DFT results

1. orthorhombic Ca3Zn2Ga9 in #71: r2SCAN L* 84, CIELAB a* -2, b* 0.00, C* 2
2. orthorhombic ScMo5 in #65: PET-MAD-S 1.6 (machine-learned potential) mean atomic volume 16 Å³ per atom
3. tetragonal Tm2Re3Si5 in #128: r2SCAN Tm 5d partial density of states at the Fermi level per eV per Tm atom 0.35, Re 5d partial density of states at the Fermi level per eV per Re atom 0.64, Si 3p partial density of states at the Fermi level per eV per Si atom 0.14
4. tetragonal AgIn3P2Te2 in #115, fluorine-on-tellurium substitution (F_Te), in the growth environment that most promotes this defect: r2SCAN+rVV10 with HSE06 band edges (remark: further charges may be stable) formation energy with the Fermi level at midgap 1.01 eV
5. triclinic C11H12O5N2 in #1: r2SCAN+rVV10 electron effective mass along [010] 5.3 m_e
6. rhombohedral LaYSeS in #160: r2SCAN shear elastic modulus 40.9 GPa, Young's modulus 105 GPa, transverse contraction ratio 0.29, volumetric mass density 5.70 g/cm³, bulk modulus −V(∂P/∂V) 81.7 GPa, elastic anisotropy index Aᵁ 2.3
7. rhombohedral Rb2HTeI in #160: HSE06 calculated smallest direct band-gap energy E_g,dir 3.64 eV, calculated E_g^SOC 3.38 eV
8. P63/mmc RhTe(10-10) on Fd-3m ZnGa2O4(110): r2SCAN+rVV10 (remark: this method failed a lab check: work of separation) work of interfacial separation 0.918 J/m2
9. TiPdGe on β-Ga2O3(100): r2SCAN interfacial energy per unit area (γ_int) -0.94 J/m2
10. tetragonal UCu2Ge2 in #139: r2SCAN size of the spin moment per uranium atom with spin-orbit interaction included 2.35 Bohr magnetons
11. TaSe3(001) on top of In2O3(100): r2SCAN+rVV10 with HSE06 band edges (remark: this method failed a lab check: a barrier's change between two metals on one substrate) Schottky barrier Φ_n -0.0353 eV, Schottky barrier Φ_p 2.64 eV
12. tetragonal diindium tritelluride in #109, free holes: r2SCAN + spin-orbit coupling thermopower at 600 K for a doping level of 1e+18 cm⁻³ 522 μV K⁻¹, thermopower at 600 K for a doping level of 1e+19 cm⁻³ 329 μV K⁻¹, thermopower at 600 K for a doping level of 1e+20 cm⁻³ 170 μV K⁻¹, thermopower at 600 K for a doping level of 1e+21 cm⁻³ 71 μV K⁻¹
13. monoclinic ordered Cs1.5K0.5AgSb in #6: optB86b-vdW formation enthalpy -0.4 eV/atom
14. orthorhombic Mo3PtB4 in #47: r2SCAN (remark: doubtful: two programs disagree under PBEsol) extinction coefficient at 589 nm 3.823, extinction coefficient at 193 nm 2.288
15. L12 titanium trialuminide in #221, +1% (001) biaxial strain: PBEsol density of states N(E) averaged over approximately E_F ± 0.2 eV 0.600 states/eV per atom, Fermi velocity averaged over the Fermi surface 5.137 10⁵ m/s, strain energy per atom 2.138 meV per atom, direction-averaged in-plane stress σ_ip (positive for tension) 2.148 GPa
16. triclinic Ge7Si25 in #1: r2SCAN valence-band separation E_v1 − E_v2 0.00 eV
17. antiperovskite Mg3AsN, start: r²SCAN: G0W0 from r2SCAN minimum over k of E_c(k) − E_v(k) in r2SCAN-based G0W0 2.68 eV, lowest direct bandgap relative to the fundamental bandgap (one-shot GW from r2SCAN) 0.00 eV
18. rhombohedral LaRuPd2Al4 in #166, neutral aluminum self-interstitial (Al_i), 32-atom cell, chemical potentials of the pure elements: MACE-MPA-0 (machine-learned potential) ΔE_f 0.0 eV
19. FeCu2Al7 in P4/mnc: r2SCAN reflectivity at 450 nm 64 %, reflectivity at 550 nm 61 %, reflectivity at 633 nm 60 %, reflectivity at 650 nm 59 %
20. orthorhombic chromium tetraboride in #58, (001) surface plane, thickness t = 5.7 Å: HSE06 calculated bandgap 0.0 eV
21. monoclinic Sr3CuAg in #12: r2SCAN calculated bandgap 0.0 eV
22. monoclinic Na2Cu2CrS4 in #8: r2SCAN nearest-neighbour Cu–S distance 2.23 Å, nearest-neighbour Cr–S distance 2.31 Å, nearest-neighbour Na–S distance 2.85 Å
23. monoclinic Pt2Ag2Au3 in #12: r2SCAN C44 46.9 GPa, C55 32.7 GPa, C66 24.6 GPa, C15 -12.1 GPa, C25 -9.1 GPa, C35 17.9 GPa
24. Ag3Au in Pmmm: r2SCAN L* 97, CIELAB a* -8, b* 20, C* 21
25. hexagonal BaZn(BO3)F in #174, potassium-on-barium substitution (K_Ba): r2SCAN with HSE06 band edges (remark: further charges may be stable) number of unpaired electrons per defect of charge 0 1, number of unpaired electrons per defect of charge -1 0.00
26. tetragonal MoRe in #131: linear response in r2SCAN electron-phonon interaction constant λ 1.38
27. triclinic Tl2Pu3TeO12 in #2: r2SCAN+U average volume of thallium atoms by Bader partitioning 36.0 Å3, average volume of plutonium atoms by Bader partitioning 15.3 Å3, average volume of tellurium atoms by Bader partitioning 8.6 Å3, average volume of oxygen atoms by Bader partitioning 16.2 Å3
28. InCl5 in P2/m: r2SCAN+rVV10 E_hull 74 meV per atom, crystal binding energy relative to isolated atoms 2.50 eV/atom, volumetric mass density 2.95 g/cm³
29. tetragonal SrIn2Se4 in #97: r2SCAN+rVV10 K/G 1.73, longitudinal sound velocity v_L 3.37 km s⁻¹, sound velocity v_T (shear mode) 1.92 km s⁻¹, Debye sound velocity v_D 2.14 km s⁻¹, Debye temperature 208 K, minimum lattice thermal conductivity 0.43 W/m-K
30. cubic TiCu2Au in #225: r2SCAN bulk modulus K 169 GPa
31. rhombohedral NiIr2Sn4 in #166: r2SCAN (remark: metallic, and in good metals electrons carry most of the heat) K/G 2.64, longitudinal sound velocity v_L 4.28 km s⁻¹, sound velocity v_T (shear mode) 2.15 km s⁻¹, Debye sound velocity v_D 2.41 km s⁻¹, Debye temperature 266 K, minimum lattice thermal conductivity 0.65 W/m-K
32. NbSe2(0001)/tetragonal GeO2(100) stack: r2SCAN+rVV10 (remark: this method failed a lab check: work of separation) work of interfacial separation 0.301 J/m2